Calculations on Li2CuAgO4 (Pmm2) with DFT (r2SCAN) yield a density of 4.594 g/cm³, a mean distance to the nearest neighbour of 1.880 Å, a lattice constant a of 3.055 Å, a lattice constant b of 5.134 Å, a mean distance from Cu to its 4 nearest neighbours of 1.828 Å and a mean distance from Li to its 4 nearest neighbours of 1.990 Å.
Calculations on orthorhombic ZrSnO4 (Cmmm, No. 65) with DFT-PBEsol yield a density of 6.07 g/cm³ and an energy above competing phases of 46 meV/atom.
Calculations on non-crystalline Bi–Ta–W–O (22.3 at.% Bi, 7.5 at.% Ta, 4.5 at.% W and 65.7 at.% O) with r²SCAN+rVV10 (remark: a learned potential made the glass) yield a density of 8.28 g/cm³.
Calculations on hexagonal W3MoSe8 (P-6m2, No. 187) with r²SCAN+D4 yield a density of 8.50 g/cm³ and an energy above competing phases of 2 meV/atom.
With DFT-PBEsol, we obtain for tetragonal CrPt (P4/mmm, No. 123) a density of 15.35 g/cm³, an energy above competing phases of 122 meV/atom and a states at Fermi level of 0.80 per eV per atom.
With DFT-PBEsol, we obtain for orthorhombic Zn2OCl2 (Fddd, No. 70) a density of 4.343 g/cm³, a mean distance to the nearest neighbour of 2.163 Å, a lattice constant a of 6.379 Å, a lattice constant c of 10.55 Å and a mean distance from the Zn site to its 2 nearest neighbours of 1.976 Å.
With DFT (r2SCAN), we obtain for a-CoWB (atomic ratio Co:W:B = 81:5:14) (remark: a learned potential made the glass) a density of 9.37 g/cm³.
Calculations on CuMg2V2O8 (P21/c) with r²SCAN+U yield a density of 3.95 g/cm³ and an energy above competing phases of 3 meV/atom.
With r²SCAN+rVV10, we obtain for rhombohedral Sb8S3 (R-3m, No. 166) a density of 5.80 g/cm³, an energy above competing phases of 59 meV/atom, a cohesive energy of 2.96 eV/atom and a states at Fermi level of 0.05 per eV per atom.
Calculations on non-crystalline GeSbTeSe (atomic ratio Ge:Sb:Te:Se = 15:25:31:29) with r²SCAN+rVV10 (remark: a learned potential made the glass) yield a density of 5.321 g/cm³, a Young's modulus of 20.161 GPa, a mean coordination of 2.650, a mean bond length of 2.676 Å and a formation energy of -0.084 eV/atom.
With DFT-PBEsol, we obtain for orthorhombic NiTi5P2S4 (Pmma, No. 51) a density of 4.44 g/cm³, an energy above competing phases of 92 meV/atom and a states at Fermi level of 0.60 per eV per atom.
Calculations on monoclinic Li2Mn4N3 (P2_1/c, No. 14) with DFT (r2SCAN) yield a density of 4.71 g/cm³, an energy above competing phases of 39 meV/atom, a cohesive energy of 3.91 eV/atom and a states at Fermi level of 0.28 per eV per atom.
Calculations on V8MoCr2 (C2/m) with DFT (r2SCAN) yield a density of 6.94 g/cm³.
Calculations on amorphous Al58Ti42 oxide with r²SCAN+rVV10 (remark: a learned potential made the glass) yield a density of 3.52 g/cm³.
Calculations on non-crystalline Si–Sc–O–N (29.3 at.% Si, 9.8 at.% Sc, 36.6 at.% O and 24.4 at.% N) with a learned potential yield a density of 2.934 g/cm³, a number density of 80.766 atoms/nm³ and a mean coordination of the cations of 4.402.
Calculations on hexagonal La6PdSb2 (P-62m, No. 189) with r²SCAN+rVV10 yield a density of 6.96 g/cm³.
With r²SCAN+rVV10, we obtain for amorphous Ge36Te64 (remark: a learned potential made the glass) a density of 5.404 g/cm³, a Young's modulus of 23.543 GPa, a mean coordination of 2.760, a mean bond length of 2.681 Å and a formation energy of 0.058 eV/atom.
With DFT (r2SCAN), we obtain for cubic In3GaO6 (Ia-3, No. 206) a density of 6.91 g/cm³, an energy above competing phases of 39 meV/atom and a cohesive energy of 4.58 eV/atom.
With r²SCAN+rVV10, we obtain for amorphous Ti64Zr36 oxide (remark: a learned potential made the glass) a density of 4.583 g/cm³, a Young's modulus of 135.217 GPa, a mean coordination of the cations of 6.114, a mean bond length of 2.024 Å and a formation energy of -3.430 eV/atom.
Calculations on non-crystalline Ta–Si–O (20.1 at.% Ta, 9.9 at.% Si and 70 at.% O) with r²SCAN+rVV10 (remark: a learned potential made the glass) yield a density of 5.79 g/cm³.
With r²SCAN+rVV10, we obtain for monoclinic Rb3BaGd2Lu2O7N (Cm, No. 8) a density of 7.33 g/cm³, an energy above competing phases of 87 meV/atom and a cohesive energy of 5.71 eV/atom.
With DFT (r2SCAN), we obtain for tetragonal ReMn3Al5Si3 (P4mm, No. 99) a density of 6.13 g/cm³, an energy above competing phases of 55 meV/atom, a cohesive energy of 4.40 eV/atom and a states at Fermi level of 0.13 per eV per atom.
Calculations on hexagonal TiNiCuAl (P-6m2, No. 187) with DFT (r2SCAN) yield a density of 6.084 g/cm³, a mean distance to the nearest neighbour of 2.442 Å, a lattice constant a of 4.055 Å, a lattice constant c of 7.554 Å and a mean distance from the Ti site to its first shell of neighbours of 2.709 Å.
With r²SCAN+rVV10, we obtain for non-crystalline In–Al–Ga–O (18 at.% In, 11.2 at.% Al, 10.8 at.% Ga and 60 at.% O) (remark: a learned potential made the glass) a density of 5.434 g/cm³, a Young's modulus of 118.443 GPa, a mean coordination of the cations of 4.938, a mean bond length of 1.991 Å and a formation energy of -2.233 eV/atom.
With r²SCAN+rVV10, we obtain for Be4P2BrCl (I-42m) a density of 2.67 g/cm³ and a cohesive energy of 3.78 eV/atom.
With r²SCAN+U, we obtain for orthorhombic Ti2O3 (Cmcm, No. 63) a density of 4.36 g/cm³. When Ti2O3 (hexagonal, R-3c) is measured, the density is 4.6 g/cm³ (theoretical density).
With r²SCAN+rVV10, we obtain for tetragonal Mg2HgZnTe4 (I-4, No. 82) a density of 5.30 g/cm³, an energy above competing phases of 16 meV/atom and a cohesive energy of 2.68 eV/atom.
With r²SCAN+rVV10, we obtain for Mg2HgSe3 (Cc) a density of 4.99 g/cm³, an energy above competing phases of 33 meV/atom and a cohesive energy of 3.11 eV/atom.
Calculations on orthorhombic SiAs2 (Pnma, No. 62) with r²SCAN+D4 yield a density of 4.19 g/cm³ and an energy above competing phases of -33 meV/atom. As measured, SiAs2 (Pbam) has a density of 4.3 g/cm³.
With r²SCAN+rVV10, we obtain for trigonal PbZrSi2Se6 (P312, No. 149) a density of 5.11 g/cm³, an energy above competing phases of 25 meV/atom and a cohesive energy of 4.30 eV/atom.
Calculations on hexagonal LaRh5 (P6/mmm, No. 191) (ISPIN = 1) with DFT (r2SCAN) yield a density of 10.48 g/cm³, a cohesive energy of 5.50 eV/atom and a states at Fermi level of 1.156 per eV per atom.
Calculations on non-crystalline Si–Zr–B–O–N (24.9 at.% Si, 7.5 at.% Zr, 3.2 at.% B, 54.1 at.% O and 10.3 at.% N) with r²SCAN+rVV10 (remark: a learned potential made the glass) yield a density of 2.99 g/cm³.